compound & symmetry & functional & result \\
\hline
NiNb$_2$ & C2/m, No. 12 & PBEsol & unit cell volume (Z = 2) 90.38 Å³ \\
Bi$_3$Mg$_2$As & C2, No. 5 & r2SCAN & cell volume V 371.2 Å³; number of atoms in the cell 12; volume per atom 30.94 Å³ \\
RaB2O4 & R-3 & r2SCAN+rVV10 & cell volume (hexagonal axes, Z = 9) 940.0 Å³ \\
TaVSi & P-62m & SevenNet-l3i5 (machine-learned potential) & cell volume 131.8 Å³; number of atoms in the cell 9 \\
lanthanum(III) molybdate & C2/c, No. 15 & HSE06 & unit cell volume 1043 Å³; number of atoms in the cell 68; volume per atom 15.34 Å³ \\
NiCoFe$_2$ & P4mm, No. 99 & PET-OMat-S (machine-learned potential) & volume of the unit cell 137.4 Å³; number of atoms in the cell 12 \\
MoTiPb$_2$O$_6$ & I4/m, No. 87 & r2SCAN & conventional cell volume 249.5 Å³; number of formula units Z 2 \\
InCuAu & F-43m, No. 216 & PET-OMAD-S (machine-learned potential) & volume of the conventional unit cell (12 atoms) 235.7 Å³; volume per atom 19.64 Å³ \\
C15 YFe2 & Fd-3m & r2SCAN & cell volume (Z = 8) 397.2 Å³; volume per atom 16.55 Å³ \\
CaH4O2BrCl & Imm2 & PBEsol & conventional cell volume (Z = 2) 314.8 Å³; volume per atom 17.49 Å³ \\
ScVAsSe2 & P1 & r2SCAN+rVV10 & unit-cell volume 1576 Å³; number of atoms in the cell 75 \\
SnMgSeTe & P-6m2, No. 187 & r2SCAN+rVV10 & unit cell volume 283.3 Å³; number of formula units Z 2; volume per atom 35.41 Å³ \\